DFT results

rVV10 run on rhombohedral PbP2Te4 (R-3m, rhombohedral) finished: lowest zone-centre optic mode frequency (negative when imaginary) = -71.54 cm-1
r2SCAN run on tetragonal Mn2IrCo2PdGa2 (P-4m2, tetragonal), (001) in-plane biaxial strain of +1.2% finished: unit cell dimension a = 4.261 angstrom, cell parameter along the c axis = 5.824 angstrom, density ρ = 10.46 g cm⁻³, nearest-neighbor distance averaged over all atoms = 2.576 angstrom, shortest Pd–neighbor distance in the first coordination shell = 2.586 angstrom, maximum first-shell bond length around palladium = 2.590 angstrom
r2SCAN with HSE06 band edges run on cubic Sc2O3 (Ia-3, cubic), interstitial tantalum atom finished: ε(+/2+) − E_v = 3.76 eV, E_c − ε(+/2+) = 1.93 eV, ε(0/+) − E_v = 4.13 eV, E_c − ε(0/+) = 1.57 eV, ε(-/0) − E_v = 4.92 eV, E_c − ε(-/0) = 0.78 eV
r2SCAN + SOC run on tetragonal Cu2InGaSe4 (I-42m, tetragonal), hole-type charge carriers (remark: The undoped crystal's own electrons and holes change the coefficient by 10 μV/K or more up to 10¹⁹ per cm³ at 300 K, up to 10¹⁹ at 600 K and up to 10²⁰ at 900 K, and the second set's often at heavier doping and lower temperature too. Those values, of which some even have their sign reversed, hang on the gap, and on giving electrons and holes the same relaxation time. r2SCAN usually makes a gap too narrow. HSE06 gives these bands a gap of 0.78 eV) finished: Seebeck coefficient α for a doping density of 1e+18/cm³ at 300 K = 32 μV K⁻¹, Seebeck coefficient α for a doping density of 1e+19/cm³ at 300 K = 311 μV K⁻¹, Seebeck coefficient α for a doping density of 1e+20/cm³ at 300 K = 165 μV K⁻¹, Seebeck coefficient α for a doping density of 1e+21/cm³ at 300 K = 65 μV K⁻¹
r2SCAN run on tetragonal NaS2 (I-42d, tetragonal) finished: m_e* = 2.40 m₀
r2SCAN run on PtIn2 (Fm-3m), -2.4% biaxial strain in the (111) plane finished: calculated band gap = 0.0 eV
PBEsol run on tetragonal La4Al2O (I4/mmm, tetragonal), in the La4Ga2O lattice finished: DOS near E_F (about ±0.2 eV) = 0.948 states/eV per atom
r2SCAN run on IrSi64 (P-43m), 193Ir Mössbauer spectrum finished: Ir Mössbauer shift δ (w.r.t. Ir metal) = -1.73 mm/s, QS(Ir) = 0.00 mm/s
r2SCAN run on tetragonal CeZnSbO (P4/nmm, tetragonal) finished: average volume of cerium atoms by Bader partitioning = 19.9 Å3, average volume of zinc atoms by Bader partitioning = 15.8 Å3, average volume of antimony atoms by Bader partitioning = 34.6 Å3, average volume of oxygen atoms by Bader partitioning = 13.5 Å3
r2SCAN + SOC run on GeRuS (Pmn21) finished: valence-band spin-splitting energy = 11 meV, CB spin splitting = 49 meV
r2SCAN run on hexagonal SrPt4B (P6/mmm, hexagonal) finished: mean Bader effective charge Q_B of Sr = 1.45 e, mean Bader effective charge Q_B of Pt = -0.45 e, mean Bader effective charge Q_B of B = 0.34 e
r2SCAN with HSE06 band edges run on monoclinic Li2HfO3 (C2/c, monoclinic), manganese substituting for hafnium (remark: further charges may be stable) finished: ε(0/+) − E_v = 0.68 eV, E_c − ε(0/+) = 5.33 eV, ε(2-/-) − E_v = 3.96 eV, E_c − ε(2-/-) = 2.06 eV
r2SCAN with HSE06 band edges run on alpha-Zn2V2O7, molybdenum substituting for vanadium (remark: further charges may be stable) finished: luminescence band width at 300 K for capture of a hole by the defect with charge 0 = 0.56 eV
r2SCAN run on orthorhombic BaRu2Ge2 (Fddd, orthorhombic), single lanthanum impurity atom (remark: it replaces Ba) finished: dissolution energy at saturation = 0.53 eV, ΔV = -6.3 Å³ per solute atom
r2SCAN run on trigonal Mg6Rh2Au (P-3m1, trigonal) finished: imaginary part of the interband dielectric function at 0.5 eV = 82, imaginary part of the interband dielectric function at 0.75 eV = 52, imaginary part of the interband dielectric function at 1 eV = 25, imaginary part of the interband dielectric function at 1.25 eV = 16, imaginary part of the interband dielectric function at 1.5 eV = 13, imaginary part of the interband dielectric function at 2 eV = 14
r2SCAN + SOC run on chalcopyrite CuAlSe2 finished: intrinsic thermopower at 900 K = -665 μV K⁻¹